DFT results

rhombohedral Li2CdGeBr6 (No. 146) was studied in optB88-vdW, where its conventional cell volume (hexagonal axes, Z = 3) equals 796.7 Å³ and its volume per atom equals 26.56 Å³. Within GGA-PBEsol, cubic ordered ZrIrCuAl0.25Ga0.75 (No. 215) is found to have a conventional cell volume of 244.8 Å³ and a number of atoms in the cell of 16. rhombohedral AlBSb2 (No. 160) was studied in PET-OMAD-S (machine-learned potential), where its conventional cell volume (hexagonal axes, 12 atoms) equals 277.7 Å³. triclinic Pb2SnMgTe4 (No. 2) was studied in GGA-PBEsol, where its conventional cell volume (8 atoms) equals 247.7 Å³ and its volume per atom equals 30.96 Å³. orthorhombic CaNiV2O5 (No. 20) was studied in r2SCAN+U, where its conventional cell volume (Z = 4) equals 374.4 Å³ and its volume per atom equals 10.40 Å³. Within r2SCAN+U, rhombohedral AlMoO3 (No. 148) is found to have a conventional cell volume (hexagonal axes) of 304.5 Å³, a number of atoms in the cell of 30 and a volume per atom of 10.15 Å³. Within SevenNet-0 (machine-learned potential), cubic HfFeIr6 (No. 225) (remark: not the ground state) is found to have a conventional cell volume (Z = 4) of 472.4 Å³. Within r2SCAN+rVV10, tetragonal Ba3Cu2Sc2O5Se2 (No. 139) is found to have a conventional cell volume of 478.5 Å³ and a number of formula units Z of 2. Within GGA-PBEsol, rhombohedral ordered Cs0.25Li0.75Ta0.25Nb0.75S3 (No. 148) is found to have a conventional cell volume (hexagonal axes) of 1163 Å³ and a number of atoms in the cell of 60. Within r²SCAN, tetragonal Ti2FeCoAl8 (No. 139) is found to have a conventional cell volume (24 atoms) of 342.7 Å³ and a volume per atom of 14.28 Å³. Within r²SCAN, trigonal RbK2Gd(PO4)2 (No. 164) is found to have a conventional cell volume (14 atoms) of 218.3 Å³ and a volume per atom of 15.59 Å³. RbSrAu2Sb2 (P-6m2) was studied in r2SCAN+rVV10, where its conventional cell volume equals 185.6 Å³ and its number of formula units Z equals 1. Within GGA-PBEsol, Ti3In5 (Pmmm) is found to have a conventional cell volume (8 atoms) of 154.3 Å³ and a volume per atom of 19.29 Å³. Within r²SCAN, cubic ScHfIrCo (No. 216) is found to have a conventional cell volume (16 atoms) of 264.2 Å³. Within SevenNet-0 (machine-learned potential), trigonal NiPtBi2 (No. 164) is found to have a conventional cell volume (Z = 1) of 86.72 Å³. orthorhombic Mo3Ir4Co (No. 35) was studied in GGA-PBEsol, where its conventional cell volume equals 225.1 Å³ and its number of atoms in the cell equals 16.